half-Heusler ZrRhSb | DFT (r2SCAN) | E(PbFCl-type) − E(this structure): 267 meV/atom